DFT results

PET-OMat-S (machine-learned potential) gives Zn3Hg2Pb3S8 (P3m1) a volume of the unit cell of 432.7 Å³ and a number of atoms in the cell of 16.
DFT-r2SCAN gives SnV2O7 (Pa-3) a volume of the unit cell of 674.8 Å³ and a number of atoms in the cell of 40.